DFT results

Formula & Space group & Theory & Result \\
\hline
CaRh2Sn7 & I4/mmm & DFT (PBEsol) & conventional cell volume (Z = 2) 456.5 Å³; volume per atom 22.82 Å³ \\
ZnAl2GeO6 & P4/mmm & DFT (r2SCAN) & conventional cell volume (Z = 1) 103.5 Å³ \\
BiGaO4 & P2/c & DFT (r2SCAN) & conventional cell volume 137.5 Å³; number of formula units Z 2 \\
In2Ga3P3S3 & Pmm2 & hybrid DFT (HSE06) & conventional cell volume (11 atoms) 257.3 Å³ \\
K2Na3O4Tl & Ibam & DFT (r2SCAN) & conventional cell volume 790.0 Å³; number of formula units Z 4 \\
BaOsO5 & R32 & r²SCAN+rVV10 & conventional cell volume (hexagonal axes, Z = 3) 305.1 Å³ \\
AcAlN2 & Pmmn & DFT (r2SCAN) & conventional cell volume (8 atoms) 113.4 Å³; volume per atom 14.18 Å³ \\
L1₂-ordered AgPt3 & - & EAM (force field) & conventional cell volume (4 atoms) 60.25 Å³ \\
Ga2La3Li2 & C2/m & DFT (PBEsol) & conventional cell volume 340.7 Å³; number of formula units Z 2 \\
Bi8S9 & R-3m & rev-vdW-DF2 & conventional cell volume (hexagonal axes) 1409 Å³; number of atoms in the cell 51; volume per atom 27.63 Å³ \\
CZTSe & Fmm2 & PET-OMat-S (machine-learned potential) & conventional cell volume 763.7 Å³; number of atoms in the cell 32; volume per atom 23.87 Å³ \\
BaMnSO & P21/m & PET-OMat-S (machine-learned potential) & conventional cell volume (8 atoms) 172.0 Å³ \\
NbAuAl & P63/mmc & DFT (r2SCAN) & conventional cell volume (Z = 2) 100.2 Å³ \\
Ba2InSr & P4mm & HSEsol+SOC & conventional cell volume (Z = 1) 191.2 Å³ \\
B4O12SnSr2Zr & R-3 & hybrid DFT (HSE06) & conventional cell volume (hexagonal axes, 60 atoms) 726.0 Å³ \\
gamma-indium monoselenide & - & r²SCAN+D3(BJ)-ATM & conventional cell volume (hexagonal axes, Z = 6) 357.0 Å³; volume per atom 29.75 Å³ \\